Computed values

Formula, Space group, Functional, Result
Hf₂Pd₉Bi intermetallic, P4/mmm, r²SCAN, unit cell volume (12 atoms) 195.4 Å³
CrCl3, R-3c, LDA, "unit cell volume (hexagonal axes, Z = 6) 442.9 Å³"
Ge₃S₅Se, P3m1, PBE+D3(BJ), conventional cell volume 178.4 Å³; number of atoms in the cell 9; volume per atom 19.83 Å³
CuBSe₂, Pna2₁, r²SCAN, unit cell volume (Z = 4) 271.2 Å³
VGe2W3, P4/mmm, MACE-MPA-0 (machine-learned potential), unit cell volume 88.30 Å³; number of atoms in the cell 6; volume per atom 14.72 Å³
ZnSe, Cmc21, Stillinger-Weber (force field), volume of the conventional unit cell (Z = 4) 182.2 Å³
zirconium niobium oxide (Zr₂NbO₆), P-3m1, PBE, conventional cell volume 98.29 Å³; number of atoms in the cell 9
Al₆NP₄As, P3m1, GFN1-xTB (tight binding), volume of the unit cell 240.2 Å³; number of formula units Z 1
zinc indium tin oxide (ZnIn₂SnO₆), R3, r²SCANh, "unit cell volume (hexagonal axes, 30 atoms) 358.2 Å³"
scandium indium nitride (Sc₂InN₃), Immm, PBE, volume of the unit cell 143.9 Å³; number of atoms in the cell 12; volume per atom 11.99 Å³
protactinium iron antimonide (PaFeSb₂), P4/nmm, r²SCAN+rVV10, unit cell volume 175.8 Å³; number of formula units Z 2
VPt6Al, P4/mmm, r²SCAN, conventional cell volume 117.9 Å³; number of formula units Z 1